Simulation summary

formula, symmetry, functional, result
AlN6Sc2Y3, "Cm, no. 8", PET-MAD-S 1.6 (machine-learned potential), unit cell volume 303.0 Å³; number of atoms in the cell 24
SSe2TeZn4, "I-42m, no. 121", PBEsol, volume of the conventional unit cell 364.5 Å³; number of formula units Z 2; volume per atom 22.78 Å³
SrC2N2S2, C2/c, PBEsol, unit cell volume 519.9 Å³; number of atoms in the cell 28
Cu3O5Si, "P2_1/m, no. 11", r²SCAN, cell volume 199.6 Å³; number of atoms in the cell 18; volume per atom 11.09 Å³
Bi2CdPb, "I-42d, no. 122", HSE06, unit cell volume (Z = 4) 635.4 Å³
IrO7Sc3, "C222_1, no. 20", r²SCAN+rVV10, unit cell volume (Z = 4) 490.2 Å³
Fe3Mn2Ni2, "I4mm, no. 107", PET-OMat-S (machine-learned potential), unit cell volume 154.1 Å³; number of atoms in the cell 14; volume per atom 11.01 Å³
LaPtCu2, R3m, r²SCAN, conventional cell volume (hexagonal axes) 233.7 Å³; number of atoms in the cell 12
FeGe3V12, "Pmmm, no. 47", r²SCAN, volume of the conventional unit cell (16 atoms) 209.1 Å³
HfS4W, "P-6m2, no. 187", rev-vdW-DF2, conventional cell volume (Z = 1) 118.4 Å³
Bi2Hf4InZr2, "Amm2, no. 38", LDA, volume of the conventional unit cell (18 atoms) 395.9 Å³; volume per atom 21.99 Å³
Ge4S2SeTe, "Pm, no. 6", optB88-vdW, cell volume 203.5 Å³; number of formula units Z 1; volume per atom 25.44 Å³
monoclinic potassium hexachlorostannate(IV), -, PBEsol, unit cell volume 505.1 Å³; number of atoms in the cell 18; volume per atom 28.06 Å³
Al2CoRu, "Fm-3m, no. 225", MACE-MPA-0 (machine-learned potential), unit-cell volume (Z = 4) 201.8 Å³
Ge2InLa2, "P4/mbm, no. 127", r²SCAN, unit cell volume (Z = 2) 265.5 Å³
Ga2AlB3, P-1, r²SCAN, volume of the conventional unit cell 915.1 Å³; number of atoms in the cell 72
AlCo2Cu5, "C2/m, no. 12", PBEsol, cell volume (16 atoms) 181.2 Å³
Fe5Gd3O12, "Ia-3d, no. 230", r²SCAN, cell volume V (160 atoms) 1958 Å³
CdMg4Se5, "Cmc2_1, no. 36", r²SCAN, unit-cell volume (40 atoms) 1072 Å³
H6RuYb2, "Fm-3m, no. 225", r²SCAN, unit cell volume 361.8 Å³; number of formula units Z 4
La3Pt4Zn7, "C2/m, no. 12", r²SCAN, unit cell volume (Z = 2) 536.2 Å³
Ru3AlSi2, P4/mmm, r²SCAN, volume of the conventional unit cell 75.54 Å³; number of atoms in the cell 6; volume per atom 12.59 Å³
CaGeZn, "P6_3/mmc, no. 194", optB88-vdW, unit cell volume (6 atoms) 130.3 Å³; volume per atom 21.72 Å³
TbSeO3Cl, Pnma, r²SCAN, cell volume V 452.8 Å³; number of atoms in the cell 24
Al3NiPd2Y3, "P-6, no. 174", PBEsol, conventional cell volume 169.5 Å³; number of formula units Z 1
Li2Rh, "P6/mmm, no. 191", r²SCAN, unit cell volume (3 atoms) 39.72 Å³
MgMnPtRh, "F-43m, no. 216", r²SCAN+rVV10, unit cell volume 232.3 Å³; number of atoms in the cell 16
AlFeO6Sr2, "P4/mmm, no. 123", r²SCAN, unit-cell volume 108.3 Å³; number of atoms in the cell 10
Cs2Te5, "Cmcm, no. 63", r²SCAN+rVV10, unit cell volume 1168 Å³; number of atoms in the cell 28
FeO4Rb3, "I4/mmm, no. 139", r²SCAN, unit cell volume (Z = 2) 315.0 Å³
AgPdSn, "Imm2, no. 44", PBEsol, volume of the unit cell (Z = 2) 105.8 Å³; volume per atom 17.63 Å³
AuCaPtSr, "F-43m, no. 216", PBEsol, cell volume 372.2 Å³; number of atoms in the cell 16; volume per atom 23.26 Å³